Simulation summary

r²SCAN+rVV10 gives CsK2TeCl (space group Cmcm) an absolute value of the nuclear quadrupole coupling constant of chlorine of 2.25 MHz and a maximum chlorine nuclear quadrupole resonance (NQR) frequency of 1.15 MHz.
r2SCAN gives Li2Na3SbO5 (space group #12) an absolute value of the nuclear quadrupole coupling constant of antimony of 303 MHz and a maximum antimony nuclear quadrupole resonance (NQR) frequency of 90.8 MHz.